Computed values

We ran r2SCAN meta-GGA on Fe2Se3S in Pm and found that its vibrational contribution to the free energy at 50 K is 45 meV atom⁻¹, its vibrational contribution to the free energy at 100 K is 43 meV atom⁻¹, its vibrational contribution to the free energy at 200 K is 33 meV atom⁻¹, its vibrational contribution to the free energy at 298 K is 12 meV atom⁻¹, its vibrational contribution to the free energy at 600 K is -91 meV atom⁻¹ and its vibrational contribution to the free energy at 1000 K is -286 meV atom⁻¹. When GeS in P21/m is calculated with r2SCAN+rVV10, the vibrational contribution to the free energy at 50 K is 33 meV atom⁻¹, the vibrational contribution to the free energy at 100 K is 30 meV atom⁻¹, the vibrational contribution to the free energy at 200 K is 11 meV atom⁻¹, the vibrational contribution to the free energy at 298 K is -18 meV atom⁻¹, the vibrational contribution to the free energy at 600 K is -149 meV atom⁻¹ and the vibrational contribution to the free energy at 1000 K is -382 meV atom⁻¹. We ran r2SCAN+U on cubic perovskite SrMnO3 and found that its vibrational contribution to the free energy at 50 K is 61 meV atom⁻¹, its vibrational contribution to the free energy at 100 K is 59 meV atom⁻¹, its vibrational contribution to the free energy at 200 K is 51 meV atom⁻¹, its vibrational contribution to the free energy at 298 K is 34 meV atom⁻¹, its vibrational contribution to the free energy at 600 K is -55 meV atom⁻¹ and its vibrational contribution to the free energy at 1000 K is -230 meV atom⁻¹. When AgRh2F12 in P-1, #2 is calculated with r2SCAN+rVV10, the vibrational contribution to the free energy at 50 K is 55 meV atom⁻¹, the vibrational contribution to the free energy at 100 K is 51 meV atom⁻¹, the vibrational contribution to the free energy at 200 K is 37 meV atom⁻¹, the vibrational contribution to the free energy at 298 K is 14 meV atom⁻¹, the vibrational contribution to the free energy at 600 K is -94 meV atom⁻¹ and the vibrational contribution to the free energy at 1000 K is -293 meV atom⁻¹. When YCuSnSe3 in P21/m is calculated with r2SCAN meta-GGA, the vibrational contribution to the free energy at 50 K is 21 meV atom⁻¹, the vibrational contribution to the free energy at 100 K is 15 meV atom⁻¹, the vibrational contribution to the free energy at 200 K is -11 meV atom⁻¹, the vibrational contribution to the free energy at 298 K is -49 meV atom⁻¹, the vibrational contribution to the free energy at 600 K is -210 meV atom⁻¹ and the vibrational contribution to the free energy at 1000 K is -483 meV atom⁻¹. When mawsonite Cu6Fe2SnS8 is calculated with r2SCAN meta-GGA, the vibrational contribution to the free energy at 50 K is 37 meV atom⁻¹, the vibrational contribution to the free energy at 100 K is 33 meV atom⁻¹, the vibrational contribution to the free energy at 200 K is 16 meV atom⁻¹, the vibrational contribution to the free energy at 298 K is -12 meV atom⁻¹, the vibrational contribution to the free energy at 600 K is -137 meV atom⁻¹ and the vibrational contribution to the free energy at 1000 K is -363 meV atom⁻¹. We ran r2SCAN+rVV10 on CdZnTeSe in R3m, #160 and found that its vibrational contribution to the free energy at 50 K is 22 meV atom⁻¹, its vibrational contribution to the free energy at 100 K is 15 meV atom⁻¹, its vibrational contribution to the free energy at 200 K is -11 meV atom⁻¹, its vibrational contribution to the free energy at 298 K is -49 meV atom⁻¹, its vibrational contribution to the free energy at 600 K is -210 meV atom⁻¹ and its vibrational contribution to the free energy at 1000 K is -482 meV atom⁻¹. We ran r2SCAN+U on Mg6FeO8 in Fm-3m, #225 and found that its vibrational contribution to the free energy at 50 K is 76 meV atom⁻¹, its vibrational contribution to the free energy at 100 K is 76 meV atom⁻¹, its vibrational contribution to the free energy at 200 K is 71 meV atom⁻¹, its vibrational contribution to the free energy at 298 K is 61 meV atom⁻¹, its vibrational contribution to the free energy at 600 K is -6 meV atom⁻¹ and its vibrational contribution to the free energy at 1000 K is -149 meV atom⁻¹. We ran r2SCAN+rVV10 on Ag2CdSiSe4 in I-42m, #121 and found that its vibrational contribution to the free energy at 50 K is 26 meV atom⁻¹, its vibrational contribution to the free energy at 100 K is 18 meV atom⁻¹, its vibrational contribution to the free energy at 200 K is -9 meV atom⁻¹, its vibrational contribution to the free energy at 298 K is -47 meV atom⁻¹, its vibrational contribution to the free energy at 600 K is -208 meV atom⁻¹ and its vibrational contribution to the free energy at 1000 K is -480 meV atom⁻¹. We ran r2SCAN meta-GGA on CoScTe in F-43m, #216 and found that its vibrational contribution to the free energy at 50 K is 35 meV atom⁻¹, its vibrational contribution to the free energy at 100 K is 32 meV atom⁻¹, its vibrational contribution to the free energy at 200 K is 17 meV atom⁻¹, its vibrational contribution to the free energy at 298 K is -9 meV atom⁻¹, its vibrational contribution to the free energy at 600 K is -130 meV atom⁻¹ and its vibrational contribution to the free energy at 1000 K is -351 meV atom⁻¹. When 2H-MoTe2 in P63/mmc, #194 is calculated with r2SCAN+rVV10, the vibrational contribution to the free energy at 50 K is 29 meV atom⁻¹, the vibrational contribution to the free energy at 100 K is 25 meV atom⁻¹, the vibrational contribution to the free energy at 200 K is 4 meV atom⁻¹, the vibrational contribution to the free energy at 298 K is -27 meV atom⁻¹, the vibrational contribution to the free energy at 600 K is -166 meV atom⁻¹ and the vibrational contribution to the free energy at 1000 K is -410 meV atom⁻¹. We ran r2SCAN meta-GGA on Ba2Bi2Si4O13 in C2/c, #15 and found that its vibrational contribution to the free energy at 50 K is 77 meV atom⁻¹, its vibrational contribution to the free energy at 100 K is 75 meV atom⁻¹, its vibrational contribution to the free energy at 200 K is 64 meV atom⁻¹, its vibrational contribution to the free energy at 298 K is 46 meV atom⁻¹, its vibrational contribution to the free energy at 600 K is -42 meV atom⁻¹ and its vibrational contribution to the free energy at 1000 K is -213 meV atom⁻¹. We ran r2SCAN+rVV10 on Mg3TeSe2 in Cc, #9 and found that its vibrational contribution to the free energy at 50 K is 33 meV atom⁻¹, its vibrational contribution to the free energy at 100 K is 28 meV atom⁻¹, its vibrational contribution to the free energy at 200 K is 8 meV atom⁻¹, its vibrational contribution to the free energy at 298 K is -22 meV atom⁻¹, its vibrational contribution to the free energy at 600 K is -157 meV atom⁻¹ and its vibrational contribution to the free energy at 1000 K is -396 meV atom⁻¹. We ran r2SCAN+rVV10 on rhombohedral Sb2Se3 and found that its vibrational contribution to the free energy at 50 K is 18 meV atom⁻¹, its vibrational contribution to the free energy at 100 K is 11 meV atom⁻¹, its vibrational contribution to the free energy at 200 K is -19 meV atom⁻¹, its vibrational contribution to the free energy at 298 K is -60 meV atom⁻¹, its vibrational contribution to the free energy at 600 K is -230 meV atom⁻¹ and its vibrational contribution to the free energy at 1000 K is -516 meV atom⁻¹. When TbCrO4 in I4122, #98 is calculated with r2SCAN+U, the vibrational contribution to the free energy at 50 K is 69 meV atom⁻¹, the vibrational contribution to the free energy at 100 K is 67 meV atom⁻¹, the vibrational contribution to the free energy at 200 K is 57 meV atom⁻¹, the vibrational contribution to the free energy at 298 K is 40 meV atom⁻¹, the vibrational contribution to the free energy at 600 K is -50 meV atom⁻¹ and the vibrational contribution to the free energy at 1000 K is -223 meV atom⁻¹. When Y2ScIn3Se6 in C2/m, #12 is calculated with r2SCAN+rVV10, the vibrational contribution to the free energy at 50 K is 20 meV atom⁻¹, the vibrational contribution to the free energy at 100 K is 12 meV atom⁻¹, the vibrational contribution to the free energy at 200 K is -16 meV atom⁻¹, the vibrational contribution to the free energy at 298 K is -56 meV atom⁻¹, the vibrational contribution to the free energy at 600 K is -223 meV atom⁻¹ and the vibrational contribution to the free energy at 1000 K is -505 meV atom⁻¹. When AgZnGaF6 in P-31c is calculated with r2SCAN meta-GGA, the vibrational contribution to the free energy at 50 K is 47 meV atom⁻¹, the vibrational contribution to the free energy at 100 K is 44 meV atom⁻¹, the vibrational contribution to the free energy at 200 K is 29 meV atom⁻¹, the vibrational contribution to the free energy at 298 K is 5 meV atom⁻¹, the vibrational contribution to the free energy at 600 K is -107 meV atom⁻¹ and the vibrational contribution to the free energy at 1000 K is -314 meV atom⁻¹. When Hg2CdS3 in Cc is calculated with r2SCAN+rVV10, the vibrational contribution to the free energy at 50 K is 26 meV atom⁻¹, the vibrational contribution to the free energy at 100 K is 18 meV atom⁻¹, the vibrational contribution to the free energy at 200 K is -10 meV atom⁻¹, the vibrational contribution to the free energy at 298 K is -49 meV atom⁻¹, the vibrational contribution to the free energy at 600 K is -210 meV atom⁻¹ and the vibrational contribution to the free energy at 1000 K is -484 meV atom⁻¹. When Sr2Sn3O8 in C2/m is calculated with r2SCAN meta-GGA, the vibrational contribution to the free energy at 50 K is 62 meV atom⁻¹, the vibrational contribution to the free energy at 100 K is 61 meV atom⁻¹, the vibrational contribution to the free energy at 200 K is 51 meV atom⁻¹, the vibrational contribution to the free energy at 298 K is 33 meV atom⁻¹, the vibrational contribution to the free energy at 600 K is -57 meV atom⁻¹ and the vibrational contribution to the free energy at 1000 K is -232 meV atom⁻¹. We ran r2SCAN meta-GGA on K(HF)(H2PO4) in P21/c, #14 and found that its vibrational contribution to the free energy at 50 K is 140 meV atom⁻¹, its vibrational contribution to the free energy at 100 K is 138 meV atom⁻¹, its vibrational contribution to the free energy at 200 K is 128 meV atom⁻¹, its vibrational contribution to the free energy at 298 K is 113 meV atom⁻¹, its vibrational contribution to the free energy at 600 K is 40 meV atom⁻¹ and its vibrational contribution to the free energy at 1000 K is -102 meV atom⁻¹. We ran r2SCAN+U on Sr2Mn3O8 in C2/m, #12 and found that its vibrational contribution to the free energy at 50 K is 70 meV atom⁻¹, its vibrational contribution to the free energy at 100 K is 69 meV atom⁻¹, its vibrational contribution to the free energy at 200 K is 62 meV atom⁻¹, its vibrational contribution to the free energy at 298 K is 47 meV atom⁻¹, its vibrational contribution to the free energy at 600 K is -32 meV atom⁻¹ and its vibrational contribution to the free energy at 1000 K is -192 meV atom⁻¹. When Li2SeO4·H2O in P21, #4 is calculated with r2SCAN meta-GGA, the vibrational contribution to the free energy at 50 K is 124 meV atom⁻¹, the vibrational contribution to the free energy at 100 K is 123 meV atom⁻¹, the vibrational contribution to the free energy at 200 K is 115 meV atom⁻¹, the vibrational contribution to the free energy at 298 K is 100 meV atom⁻¹, the vibrational contribution to the free energy at 600 K is 26 meV atom⁻¹ and the vibrational contribution to the free energy at 1000 K is -120 meV atom⁻¹. We ran r2SCAN meta-GGA on β-RbSiH3 and found that its vibrational contribution to the free energy at 50 K is 127 meV atom⁻¹, its vibrational contribution to the free energy at 100 K is 124 meV atom⁻¹, its vibrational contribution to the free energy at 200 K is 110 meV atom⁻¹, its vibrational contribution to the free energy at 298 K is 90 meV atom⁻¹, its vibrational contribution to the free energy at 600 K is 1 meV atom⁻¹ and its vibrational contribution to the free energy at 1000 K is -163 meV atom⁻¹. We ran r2SCAN meta-GGA on Ba3ZrSn2O9 in P-3m1 and found that its vibrational contribution to the free energy at 50 K is 54 meV atom⁻¹, its vibrational contribution to the free energy at 100 K is 52 meV atom⁻¹, its vibrational contribution to the free energy at 200 K is 40 meV atom⁻¹, its vibrational contribution to the free energy at 298 K is 20 meV atom⁻¹, its vibrational contribution to the free energy at 600 K is -82 meV atom⁻¹ and its vibrational contribution to the free energy at 1000 K is -273 meV atom⁻¹. When BaF4 in P21/m, #11 is calculated with r2SCAN meta-GGA, the vibrational contribution to the free energy at 50 K is 39 meV atom⁻¹, the vibrational contribution to the free energy at 100 K is 36 meV atom⁻¹, the vibrational contribution to the free energy at 200 K is 18 meV atom⁻¹, the vibrational contribution to the free energy at 600 K is -133 meV atom⁻¹ and the vibrational contribution to the free energy at 1000 K is -356 meV atom⁻¹. When LiBeAs in P4/nmm, #129 is calculated with r2SCAN meta-GGA, the vibrational contribution to the free energy at 50 K is 52 meV atom⁻¹, the vibrational contribution to the free energy at 100 K is 50 meV atom⁻¹, the vibrational contribution to the free energy at 200 K is 39 meV atom⁻¹, the vibrational contribution to the free energy at 298 K is 20 meV atom⁻¹, the vibrational contribution to the free energy at 600 K is -79 meV atom⁻¹ and the vibrational contribution to the free energy at 1000 K is -267 meV atom⁻¹. When K2Mn(SeO4)2·2H2O in P-1 is calculated with r2SCAN+U, the vibrational contribution to the free energy at 50 K is 118 meV atom⁻¹, the vibrational contribution to the free energy at 100 K is 115 meV atom⁻¹, the vibrational contribution to the free energy at 200 K is 104 meV atom⁻¹, the vibrational contribution to the free energy at 298 K is 86 meV atom⁻¹, the vibrational contribution to the free energy at 600 K is -1 meV atom⁻¹ and the vibrational contribution to the free energy at 1000 K is -165 meV atom⁻¹. We ran r2SCAN meta-GGA on Ho(TeO3)Cl in Pnma, #62 and found that its vibrational contribution to the free energy at 50 K is 53 meV atom⁻¹, its vibrational contribution to the free energy at 100 K is 50 meV atom⁻¹, its vibrational contribution to the free energy at 200 K is 33 meV atom⁻¹, its vibrational contribution to the free energy at 298 K is 9 meV atom⁻¹, its vibrational contribution to the free energy at 600 K is -106 meV atom⁻¹ and its vibrational contribution to the free energy at 1000 K is -314 meV atom⁻¹. We ran r2SCAN meta-GGA on BaPtAsO6 in P312 and found that its vibrational contribution to the free energy at 50 K is 67 meV atom⁻¹, its vibrational contribution to the free energy at 100 K is 65 meV atom⁻¹, its vibrational contribution to the free energy at 200 K is 55 meV atom⁻¹, its vibrational contribution to the free energy at 298 K is 37 meV atom⁻¹, its vibrational contribution to the free energy at 600 K is -52 meV atom⁻¹ and its vibrational contribution to the free energy at 1000 K is -226 meV atom⁻¹. When SrSiO3 in P-1 is calculated with r2SCAN meta-GGA, the vibrational contribution to the free energy at 50 K is 81 meV atom⁻¹, the vibrational contribution to the free energy at 100 K is 79 meV atom⁻¹, the vibrational contribution to the free energy at 200 K is 70 meV atom⁻¹, the vibrational contribution to the free energy at 298 K is 54 meV atom⁻¹, the vibrational contribution to the free energy at 600 K is -28 meV atom⁻¹ and the vibrational contribution to the free energy at 1000 K is -190 meV atom⁻¹. When Mn2Te3O8 in C2/c is calculated with r2SCAN+U, the vibrational contribution to the free energy at 50 K is 60 meV atom⁻¹, the vibrational contribution to the free energy at 100 K is 57 meV atom⁻¹, the vibrational contribution to the free energy at 200 K is 45 meV atom⁻¹, the vibrational contribution to the free energy at 298 K is 25 meV atom⁻¹, the vibrational contribution to the free energy at 600 K is -74 meV atom⁻¹ and the vibrational contribution to the free energy at 1000 K is -262 meV atom⁻¹. We ran r2SCAN meta-GGA on BiMg2O4 in Fd-3m and found that its vibrational contribution to the free energy at 50 K is 61 meV atom⁻¹, its vibrational contribution to the free energy at 100 K is 59 meV atom⁻¹, its vibrational contribution to the free energy at 200 K is 50 meV atom⁻¹, its vibrational contribution to the free energy at 298 K is 34 meV atom⁻¹, its vibrational contribution to the free energy at 600 K is -54 meV atom⁻¹ and its vibrational contribution to the free energy at 1000 K is -227 meV atom⁻¹.